Task: estimate the HSE06 result for Hf3O3N2 (Cm).
Answer: high-frequency dielectric constant ε∞ 4.71, n 2.17, optical birefringence 0.193, sub-bandgap reflectance 0.136 and electronic polarizability 14.7 Å³ per formula unit

Q: What does r2SCAN+rVV10 give for CaPb4S5 (Immm)?
A: The hole effective mass along the b axis is 0.20 m₀, the a-axis hole mass mh,a is 0.23 m₀ and the c-axis hole effective mass is 0.40 m₀.